First-principles data

r2SCAN+U run on Cs2KMnF6 [I4/mmm] finished: unit cell volume = 369.6 Å³, number of formula units Z = 2
r2SCAN meta-GGA run on Cs4Cu2O3 [Cc] finished: unit cell volume = 1011 Å³, number of atoms in the cell = 36
r2SCAN meta-GGA run on CrNb3Se6 [P1] finished: unit cell volume (10 atoms) = 210.4 Å³
r2SCAN meta-GGA run on Fe2Co [Cmmm] finished: unit cell volume (Z = 4) = 137.3 Å³